{"compound": "ScGe₂SbSeS₄", "space_group": "Cm", "method": "GGA-PBEsol", "remark": "doubtful: the cell and its end members may not have kept one structure", "ΔH_mix relative to ScGe₂SbSe₅ (Cm) and ScGe₂SbS₅ (Cm) [meV atom⁻¹]": 6.929}